{"formula": "Ni3GeSe2S2", "sg": "C2", "xc": "r2SCAN", "energy above hull [meV/atom]": 84, "cohesive energy [eV/atom]": 3.93, "density [g/cm³]": 5.25}
{"formula": "NaAgMn2Cl6", "sg": "No. 146", "xc": "r2SCAN+U", "energy above hull [meV/atom]": 20, "density [g/cm³]": 3.31}
{"formula": "C10H16N2O9S3", "sg": "No. 2", "xc": "r2SCAN+rVV10", "energy above hull [meV/atom]": 245, "cohesive energy [eV/atom]": 4.45, "density [g/cm³]": 1.81}
{"formula": "Cs3La2TbSe6", "sg": "No. 12", "xc": "r2SCAN+rVV10", "remark": "4f levels left out", "energy above hull [meV/atom]": 6, "density [g/cm³]": 5.25}
{"formula": "Na2MnIr2S6", "sg": "C2/m", "xc": "r2SCAN", "energy above hull [meV/atom]": 33, "cohesive energy [eV/atom]": 4.24, "density [g/cm³]": 5.31, "formation energy with spin-orbit coupling [eV/atom]": -0.845}
{"formula": "C8H6O5Zn", "sg": "No. 15", "xc": "r2SCAN+rVV10", "energy above hull [meV/atom]": 148, "cohesive energy [eV/atom]": 5.20, "density [g/cm³]": 2.07}
{"formula": "Rb3DyBi2Te6", "sg": "C2/m", "xc": "r2SCAN+rVV10", "remark": "4f levels left out", "energy above hull [meV/atom]": 3, "density [g/cm³]": 5.87}
{"formula": "K3Ba2PaSe6", "sg": "No. 12", "xc": "r2SCAN+rVV10", "energy above hull [meV/atom]": 0.0, "cohesive energy [eV/atom]": 4.41, "density [g/cm³]": 4.55, "formation energy with spin-orbit coupling [eV/atom]": -1.891}
{"formula": "SrPb2PuO6", "sg": "No. 12", "xc": "r2SCAN+U", "energy above hull [meV/atom]": 89, "density [g/cm³]": 8.15}
{"formula": "InGaUCl6", "sg": "No. 163", "xc": "r2SCAN+U", "energy above hull [meV/atom]": 122, "density [g/cm³]": 3.46}
{"formula": "Rb2BaCu2H6", "sg": "No. 12", "xc": "r2SCAN", "energy above hull [meV/atom]": 92, "cohesive energy [eV/atom]": 2.53, "density [g/cm³]": 3.54}
{"formula": "AgSnSeF", "sg": "No. 129", "xc": "r2SCAN", "energy above hull [meV/atom]": 88, "cohesive energy [eV/atom]": 3.37, "density [g/cm³]": 6.90, "formation energy with spin-orbit coupling [eV/atom]": -0.975}